Simulation summary

When a substitutionally disordered alloy of Zr3.75La1.25Si4 [P41212, No. 92] is calculated with r2SCAN, the mixing energy is 147.7 meV/atom, the interaction parameter is 1.418 eV per shared site, the net spin moment is 0.00 μB/atom, the density is 5.65 g/cm³ and the volume above Vegard's law is -0.9 %.

We ran r2SCAN on a substitutionally disordered alloy of YScSi2O7 [C2/m, No. 12] and found that its mixing energy is 8.5 meV/atom, its interaction parameter is 0.188 eV per shared site, its density is 3.73 g/cm³ and its volume above Vegard's law is -0.3 %.